Simulation summary

Crystal  Symmetry  Theory  Result
Cd₇S₃Te₄  R3m  SevenNet-0 (machine-learned potential)  cell volume (hexagonal axes) 1336 Å³; number of atoms in the cell 42; volume per atom 31.80 Å³
TiSbO₂(CO₃)  P2₁/m  r2SCAN+U+rVV10  conventional cell volume 207.2 Å³; number of formula units Z 2